DFT results

With r2SCAN+rVV10 with independent particles and G0W0's gap, we obtain for rhombohedral magnesium titanium chloride MgTiCl₆ (No. 146) an ion-clamped dielectric constant within the independent-particle approximation (IPA) of 3.59, an Abbe number of 21.2, a spread in the absorption edge across light polarizations of 0.09 eV and an α(230 nm) of 59.81 per μm.